Simulation summary

formula	space group	method	result
monoclinic GeIrS	#14	DFT-r2SCAN	size of the S NMR quadrupolar coupling CQ 2.75 MHz; highest NQR transition frequency for S 1.51 MHz
tetragonal Ca2RbCsP2	#99	r2SCAN+rVV10	size of the Rb NMR quadrupolar coupling CQ 6.59 MHz; highest NQR transition frequency for Rb 3.29 MHz; principal EFG component Vzz at the Ca site 2.47 ×10²¹ V/m²; Ca-site field-gradient asymmetry parameter 0.06; size of the Ca NMR quadrupolar coupling CQ 2.44 MHz; highest NQR transition frequency for Ca 0.522 MHz
rhombohedral GaPb2NaO6	#146	DFT-r2SCAN	size of the Ga NMR quadrupolar coupling CQ 3.55 MHz; highest NQR transition frequency for Ga 1.78 MHz
rhombohedral Ga2ZnAu4Ca	#166	DFT-r2SCAN	size of the Zn NMR quadrupolar coupling CQ 7.39 MHz; highest NQR transition frequency for Zn 2.22 MHz; principal EFG component Vzz at the Ga site 7.88 ×10²¹ V/m²; Ga-site field-gradient asymmetry parameter 0.00; size of the Ga NMR quadrupolar coupling CQ 32.6 MHz; highest NQR transition frequency for Ga 16.3 MHz
hexagonal SnMnTi	#194	DFT-r2SCAN	size of the Mn NMR quadrupolar coupling CQ 24.6 MHz; highest NQR transition frequency for Mn 7.39 MHz; principal EFG component Vzz at the Sn site 10.8 ×10²¹ V/m²; Sn-site field-gradient asymmetry parameter 0.00
sanguite (CuKCl3)	#14	r2SCAN+U	size of the Cu NMR quadrupolar coupling CQ 69.1 MHz; highest NQR transition frequency for Cu 34.6 MHz
monoclinic ZnBi2O4	#12	DFT-r2SCAN	size of the Zn NMR quadrupolar coupling CQ 27.6 MHz; highest NQR transition frequency for Zn 7.94 MHz
hexagonal NiRbBr3	#194	r2SCAN+U+rVV10	size of the Ni NMR quadrupolar coupling CQ 1.14 MHz; highest NQR transition frequency for Ni 0.572 MHz; principal EFG component Vzz at the Br site -17.4 ×10²¹ V/m²; Br-site field-gradient asymmetry parameter 0.53; size of the Br NMR quadrupolar coupling CQ 130 MHz; highest NQR transition frequency for Br 68.0 MHz
Sc2ZrNi4Ge2Si2	Immm	DFT-r2SCAN	size of the Zr NMR quadrupolar coupling CQ 4.69 MHz; highest NQR transition frequency for Zr 1.39 MHz; principal EFG component Vzz at the Ni site -2.38 ×10²¹ V/m²; Ni-site field-gradient asymmetry parameter 0.50; size of the Ni NMR quadrupolar coupling CQ 9.32 MHz; highest NQR transition frequency for Ni 4.84 MHz
CsRb2TlBi2	Ibam	r2SCAN+rVV10	size of the Rb NMR quadrupolar coupling CQ 15.4 MHz; highest NQR transition frequency for Rb 7.90 MHz; principal EFG component Vzz at the Tl site 1.79 ×10²¹ V/m²; Tl-site field-gradient asymmetry parameter 0.87; principal EFG component Vzz at the Bi site -70.5 ×10²¹ V/m²; Bi-site field-gradient asymmetry parameter 0.30
rhombohedral C12H36GaI3O6S6	#148	r2SCAN+rVV10	size of the O NMR quadrupolar coupling CQ 10.6 MHz; highest NQR transition frequency for O 3.13 MHz; principal EFG component Vzz at the S site -21.6 ×10²¹ V/m²; S-site field-gradient asymmetry parameter 0.58; size of the S NMR quadrupolar coupling CQ 36.2 MHz; highest NQR transition frequency for S 19.1 MHz
RbK2PuI8	P-1	r2SCAN+U	size of the K NMR quadrupolar coupling CQ 0.726 MHz; highest NQR transition frequency for K 0.405 MHz
Sr2SbO2Se2	C2/m	DFT-r2SCAN	size of the Sb NMR quadrupolar coupling CQ 166 MHz; highest NQR transition frequency for Sb 49.1 MHz; principal EFG component Vzz at the O site 7.12 ×10²¹ V/m²; O-site field-gradient asymmetry parameter 0.09; size of the O NMR quadrupolar coupling CQ 4.41 MHz; highest NQR transition frequency for O 1.32 MHz
tetragonal Co4SrB4	#86	DFT-r2SCAN	size of the Co NMR quadrupolar coupling CQ 13.7 MHz; highest NQR transition frequency for Co 2.86 MHz; principal EFG component Vzz at the B site 1.25 ×10²¹ V/m²; B-site field-gradient asymmetry parameter 0.48; size of the B NMR quadrupolar coupling CQ 1.23 MHz; highest NQR transition frequency for B 0.638 MHz
tetragonal SnTl2GeI6	#99	r2SCAN+rVV10	size of the Ge NMR quadrupolar coupling CQ 25.1 MHz; highest NQR transition frequency for Ge 4.18 MHz
tetragonal ZnAg9Mg2	#123	DFT-r2SCAN	size of the Zn NMR quadrupolar coupling CQ 0.999 MHz; highest NQR transition frequency for Zn 0.300 MHz
tetragonal WInBa2O6	#139	r2SCAN+U	size of the In NMR quadrupolar coupling CQ 80.6 MHz; highest NQR transition frequency for In 13.4 MHz; principal EFG component Vzz at the W site 6.31 ×10²¹ V/m²; W-site field-gradient asymmetry parameter 0.00
Sc3NiRh2In3	P-62m	DFT-r2SCAN	size of the Ni NMR quadrupolar coupling CQ 13.2 MHz; highest NQR transition frequency for Ni 6.60 MHz; principal EFG component Vzz at the Rh site 9.41 ×10²¹ V/m²; Rh-site field-gradient asymmetry parameter 0.00; principal EFG component Vzz at the In site 6.06 ×10²¹ V/m²; In-site field-gradient asymmetry parameter 0.37
tetragonal AlGaTi	#141	DFT-r2SCAN	size of the Ga NMR quadrupolar coupling CQ 23.4 MHz; highest NQR transition frequency for Ga 13.5 MHz; principal EFG component Vzz at the Al site 2.66 ×10²¹ V/m²; Al-site field-gradient asymmetry parameter 0.81; size of the Al NMR quadrupolar coupling CQ 9.44 MHz; highest NQR transition frequency for Al 2.58 MHz
orthorhombic Al2Au10Ba	#69	DFT-r2SCAN	size of the Al NMR quadrupolar coupling CQ 1.47 MHz; highest NQR transition frequency for Al 0.426 MHz
C24H34O2S2	P-1	r2SCAN+rVV10	size of the S NMR quadrupolar coupling CQ 26.6 MHz; highest NQR transition frequency for S 13.9 MHz
rhombohedral In2Ir3Hf2	#166	DFT-r2SCAN	size of the In NMR quadrupolar coupling CQ 176 MHz; highest NQR transition frequency for In 29.4 MHz
hexagonal AlScCO	#186	DFT-r2SCAN	size of the Al NMR quadrupolar coupling CQ 0.057 MHz; highest NQR transition frequency for Al 0.017 MHz; principal EFG component Vzz at the C site -0.118 ×10²¹ V/m²; C-site field-gradient asymmetry parameter 0.00; principal EFG component Vzz at the O site 1.87 ×10²¹ V/m²; O-site field-gradient asymmetry parameter 0.00
tetragonal Cs5HI4	#79	r2SCAN+rVV10	size of the I NMR quadrupolar coupling CQ 33.9 MHz; highest NQR transition frequency for I 9.38 MHz